Computed values

Compound  Symmetry  System  Functional  Remark  Result
CaYCuSe3  Cmcm  -  HSE06+SOC  -  Seebeck tensor component Saa at 900 K without doping -573 μV K⁻¹; Sb (undoped, 900 K) -262 μV K⁻¹; intrinsic Seebeck coefficient along the c axis at 900 K 416 μV K⁻¹
CsScNpS5  Cmcm  recoil-free γ-ray resonance absorption by neptunium-237  r2SCAN+rVV10  -  Np IS vs. NpAl2 1 mm/s
Nb5V  C2/m  -  DFT (r2SCAN)  -  maximum local magnetic moment 1.50 Bohr magnetons; μ_0M_s 0.00 T; unsigned degree of spin polarisation at EF 0.00 %; energy of the lowest non-ferromagnetic order relative to the ferromagnetic state -50 meV per magnetic atom
Na2PdCl6  R-3  sheet, 1 layer  r2SCAN+D3(BJ)  -  cleavage energy Ecl 0.2 J m⁻²
Zr3Cu2Zn7  R-3m  -  DFT (r2SCAN)  -  bare plasma frequency ωpl 3.88 eV; Fermi velocity vF (rms) 4.48 ×10⁵ m/s; ρ0λ product 15.7 ×10⁻¹⁶ Ω m²; lowest Drude plasma frequency 3.54 eV; maximum plasma energy ħω_p 4.04 eV; product of resistivity and electron mean free path along the most favourable axis 14.5 ×10⁻¹⁶ Ω m²
Ba3Rh2ZrO9  P63/mmc  -  DFT (r2SCAN)  -  rms thermal displacement of Ba atoms parallel to c at 298 K 0.093 angstrom; rms vibrational amplitude of barium in a direction perpendicular to c at 298 K 0.082 angstrom; rms thermal displacement of Rh atoms parallel to c at 298 K 0.052 angstrom; rms vibrational amplitude of rhodium in a direction perpendicular to c at 298 K 0.056 angstrom; rms thermal displacement of Zr atoms parallel to c at 298 K 0.056 angstrom; rms vibrational amplitude of zirconium in a direction perpendicular to c at 298 K 0.059 angstrom
SrCaPdAg  F-43m  -  DFT (r2SCAN)  -  volume-normalised absorption cross-section of a small spherical particle in water over 400–700 nm 35 μm²/μm³; volume-normalised absorption cross-section of a small spherical particle in water over 700–1350 nm 7.2 μm²/μm³
PdCu3 on GaAs(110)  -  -  r2SCAN with HSE06 band edges  this method failed its lab check  Schottky barrier Φn 0.67 eV; Schottky barrier Φp 0.56 eV
HoRuSi  Pnma  -  DFT (r2SCAN)  -  C11 237 GPa; C12 97.0 GPa; C13 96.8 GPa; C22 215 GPa; C23 135 GPa; C33 187 GPa
RbTl2ScF6  P21/c  -  r2SCAN shifted to the HSE06 gap  -  refractive index n (λ → ∞) 1.67; high-frequency relative permittivity 2.77; index of refraction at 589 nm 1.69; Δn (long-wavelength limit) 0.017; birefringence (λ = 589 nm) 0.019; Abbe number (νd) 37
Sc2CrH6  Fm-3m  -  DFT (r2SCAN)  -  cell volume per atom 8 Å³ per atom
P21 Te2O5(001) on P42/nmc ZrO2(100)  -  -  r2SCAN+rVV10 with HSE06 band edges  -  valence band offset of Te2O5 with respect to ZrO2 -0.71 eV; conduction band offset of Te2O5 with respect to ZrO2 -3.07 eV